Calculated properties

* Ca7ZnTi8O24 (space group R3): r2SCAN ρ 4.12 g/cc, cohesive energy Ec 6.36 eV atom⁻¹
* Mn2TaSi (space group Fm-3m): PBE ρ 10.47 g/cc, E_compound − E_competing phases 69 meV per atom, cohesive energy Ec 5.51 eV atom⁻¹, density of states at the Fermi energy 0.77 per eV per atom
* KGdGeTe4 (space group P2_1): r²SCAN+rVV10 ρ 5.30 g/cc, cohesive energy Ec 3.68 eV atom⁻¹
* Cu2ThO4 (space group I41/a): r2SCAN ρ 8.44 g/cc, cohesive energy Ec 5.74 eV atom⁻¹
* WTcCl7 (space group C2/m): r²SCAN+U ρ 3.73 g/cc, E_compound − E_competing phases 3 meV per atom
* Sc2OCl (space group R-3m): r²SCAN+rVV10 ρ 3.98 g/cc, E_compound − E_competing phases 326 meV per atom, cohesive energy Ec 5.33 eV atom⁻¹, density of states at the Fermi energy 0.73 per eV per atom
* Mn2Co4InSb (space group P4/mmm): r2SCAN ρ 9.16 g/cc, density of states at the Fermi energy 0.43 per eV per atom
* RbCrF4 (space group P4/mbm): r²SCAN+rVV10 ρ 4.06 g/cc, cohesive energy Ec 4.53 eV atom⁻¹